Computed values

formula  symmetry  case  method  remark  result  lab value
SrBiO2Br  Cmcm, no. 63  Br-on-O antisite (BrO), under the most favorable growth conditions for the defect  r2SCAN with HSE06 band edges  further charges may be stable  formation energy with Fermi level at valence band top (charge +1) 0.41 eV; formation energy with Fermi level at valence band top (charge 0) 3.39 eV; formation energy with Fermi level at valence band top (charge -1) 6.54 eV  -
C13H8Cu2N3O4  Cc, no. 9  -  r2SCAN+rVV10  -  energy above hull 252 meV/atom; cohesive energy 5.30 eV/atom; density 2.07 g/cm³  -
SrBi2O6  P-31m, no. 162  Co incorporated on the Bi sublattice (CoBi), 1 out of 6  GW (G0W0 from r2SCAN)  -  calculated widest gap near the Fermi level 1.578 eV; calculated gap between filled and empty levels 1.578 eV  undoped SrBi2O6 (P-31m): optical gap = 2.0 eV (diffuse reflectance)
ScPdNS  P4/mmm, no. 123  -  mBEEF  -  reflectance at 589 nm 51.31 %; refractive index at 589 nm 1.313; extinction coefficient at 589 nm 2.331; refractive index at 193 nm 1.867; extinction coefficient at 193 nm 1.756  -